Simulation summary

Calculations on Mg₂Ag₅Al₃ (C2/m) with r2SCAN meta-GGA yield a reflectance (450 nm) of 71 %, a reflectance (550 nm) of 69 %, a reflectance (633 nm) of 68 % and a reflectance (650 nm) of 68 %. With r2SCAN meta-GGA, we obtain for LaPtCuSn₂ (P2₁/m) a reflectance (450 nm) of 45 %, a reflectance (550 nm) of 49 %, a reflectance (633 nm) of 50 % and a reflectance (650 nm) of 50 %.